Computed values

* CaBiO3 (P21/c), (001) surface, ending in O over O and 2 Bi, from the bulk band edges: HSE surface EA 3.57 eV
* Fr2AgScBr6 (Fm-3m, #225): r2SCAN+rVV10 elastic stiffness constant C11 47.0 GPa, elastic stiffness constant C12 20.8 GPa, elastic stiffness constant C44 12.1 GPa
* VO (Pbcm, #57), (110) facet: r²SCAN E_surf 1.70 J/m²
* rutile (TiO2), Ti self-interstitial (Ti(i)), at the chemical potential limit most favorable to the defect: r2SCAN with HSE06 band edges (remark: further charges may be stable) ΔE_f(q = +4) with the Fermi energy at the VBM -10.19 eV, ΔE_f(q = +3) with the Fermi energy at the VBM -7.47 eV, ΔE_f(q = +2) with the Fermi energy at the VBM -4.69 eV
* Ge2ON2 (Cmc21, #36), Sb at the Ge position (SbGe): r2SCAN with HSE06 band edges zero-phonon transition energy for hole capture by the q = 0 defect 3.17 eV, d_FC (hole capture, initial charge state 0) 1.36 eV, avg. phonon energy (h⁺ capture at q = 0) 54 meV, Huang–Rhys factor (lower bound) for hole capture in the 0 charge state 25.4, classical hole capture barrier from the configuration coordinate diagram (initial charge 0) 0.60 eV, peak photon energy emitted if hole capture by the 0 charge state is radiative 1.81 eV
* GaSnBi2 (P4/mmm, #123): r2SCAN+rVV10 Ga 4s PDOS at E_F (states/eV/Ga atom) 0.11, Ga 4p PDOS at E_F (states/eV/Ga atom) 0.22, Sn 5s PDOS at E_F (states/eV/Sn atom) 0.081, Sn 5p PDOS at E_F (states/eV/Sn atom) 0.51, Bi 6s PDOS at E_F (states/eV/Bi atom) 0.040, Bi 6p PDOS at E_F (states/eV/Bi atom) 0.51
* Zn2HgSe3 (P1, #1): PBEsol0 (remark: doubtful: it includes the strain energy of another functional's geometry) mixing energy relative to HgSe and ZnSe in the P3221 structure 33.40 meV/atom
* t-ZrO2 (001) with a hexagonal WN (10-12) overlayer: r2SCAN+rVV10 d_min (film–substrate) 1.87 Å
* TlV5S8 (Cm, #8): r2SCAN and HSE06 largest longitudinal piezoelectric stress constant 0.24 C/m2, largest longitudinal piezoelectric charge coefficient 3.3 pC/N, largest shear piezoelectric modulus d 8.0 pC/N, unsigned hydrostatic piezo coefficient d_h 1.0 pC/N, largest longitudinal piezoelectric voltage constant 18.9 mV m/N, highest electromechanical coupling constant K² (thickness mode) 0.3 %
* Sr8AsN4 (C2/m, #12): r2SCAN+rVV10 compression modulus 35 GPa
* LaMg6Si2 (P4/mmm): r²SCAN compression modulus 54 GPa
* TaSi2 (P3112, #151), Sn at the Si position (SnSi), 1 of 18 replaced: OFR2 (remark: doubtful: it includes the strain energy of another functional's geometry) substitution energy 1.62 eV
* TlMnSn2Cl8 (P-1, #2): HSE calculated band gap 1.40 eV
* NaIO3 (Pnma, #62), temperature: 300 K: r²SCAN median mean free path Λ of thermal energy carriers 6.7 nm, v_median of heat-carrying phonons 2.0 km s⁻¹, median lifetime of heat-carrying phonons 4.2 ps
* Al3B3N3SbP2 (P31m), +1.5% biaxial strain in the (0001) plane: DD-r2SCANH calculated min. direct gap 1.389 eV, median energy of optical excitations 6.510 eV
* YAu2Ga2 (I4/mmm, #139): GGA-PBEsol calculated band gap 0.00 eV
* La2Fe2O3S2 (I4/mmm), neutral La vacancy, La-rich: r²SCAN energy of formation with atoms fixed at their unrelaxed positions 11.75 eV
* Ni4Ir (I4/m, #87): r²SCAN logarithmic volume derivative of the magnetic moment 1.15, B 238 GPa
* Y3PSe2 (Immm, #71): r²SCAN intensity reflection coefficient at 450 nm 17 %, intensity reflection coefficient at 550 nm 10 %, intensity reflection coefficient at 633 nm 37 %, intensity reflection coefficient at 650 nm 44 %
* Nb2Ir2GaSb (I-42d): r²SCAN absolute value of the nuclear quadrupole coupling constant of gallium 3.00 MHz, highest-frequency Ga NQR line 1.50 MHz, V_zz(Sb) 1.43 ×10²¹ V/m², electric field gradient asymmetry η at the antimony nucleus 0.00, absolute value of the nuclear quadrupole coupling constant of antimony 18.7 MHz, highest-frequency Sb NQR line 5.62 MHz
* Ba4AgSe3 (Pmmm, #47): r2SCAN+rVV10 V/N 36.7 Å3/atom
* Tb5Si3C (P63/mcm, #193): r²SCAN Tb 5d orbital occupancy per atom 2.0, Si 3p orbital occupancy per atom 3.1, occupied Si 3p band centre relative to E_F -1.68 eV, C 2p orbital occupancy per atom 3.2, occupied C 2p band centre relative to E_F -1.62 eV
* alpha-Al2O3 (R-3c, #167), C at the O position complexed with C at the O position (CO–CO): PBE0 (remark: a level of C_O–C_O may be missing) E_bind (energy cost of separating the pair) for (C(O)–C(O)) (q = +2) formed from C(O) (q = 0) + C(O) (q = +2) 5.72 eV, E_bind (energy cost of separating the pair) for (C(O)–C(O)) (q = +1) formed from C(O) (q = 0) + C(O) (q = +1) 4.99 eV, E_bind (energy cost of separating the pair) for (C(O)–C(O)) (q = 0) formed from C(O) (q = 0) + C(O) (q = 0) 3.69 eV, E_bind (energy cost of separating the pair) for (C(O)–C(O)) (q = -1) formed from C(O) (q = -1) + C(O) (q = 0) 2.65 eV, E_bind (energy cost of separating the pair) for (C(O)–C(O)) (q = -2) formed from C(O) (q = -1) + C(O) (q = -1) 1.10 eV
* CaNiUS3 (Cmcm): r²SCAN spontaneous magnetization 0.19 T
* cubic CdS (110) with a body-centered cubic Ta (110) overlayer: r2SCAN+rVV10 d_min (film–substrate) 2.51 Å, interface dipole 0.46 eV
* Tl2AsHSe4 (P1, #1): r2SCAN+rVV10 V_zz(As) 3.96 ×10²¹ V/m², electric field gradient asymmetry η at the arsenic nucleus 0.59, absolute value of the nuclear quadrupole coupling constant of arsenic 29.8 MHz, highest-frequency As NQR line 15.7 MHz, V_zz(H) 1.48 ×10²¹ V/m², electric field gradient asymmetry η at the hydrogen nucleus 0.11
* LaGaOSe2 (Aem2, #39): SevenNet-0+D3(BJ) (machine-learned potential) enthalpy of formation -1.89 eV atom⁻¹
* Ni2CuAl5 (Imm2): rev-vdW-DF2 density of states within about 0.2 eV of the Fermi energy 0.399 states/eV per atom
* Ti3TaRh4 (Pmma): r²SCAN enthalpy of formation -0.70 eV atom⁻¹
* Nb2IrSe6 (C2/m, #12): r2SCAN+rVV10 calculated band gap 0.00 eV
* TiPtSi2 (Pmn21, #31), (100) facet, 6.0 Å slab: WC density of states within about 0.2 eV of the Fermi energy 0.607 states/eV per atom
* CaAgP (P-62m), interstitial Ca: HSE (remark: further charges may be stable) E(2+/+) - E_VBM 0.13 eV, E_CBM - E(2+/+) 0.03 eV, E(+/0) - E_VBM 0.15 eV, E_CBM - E(+/0) 0.00 eV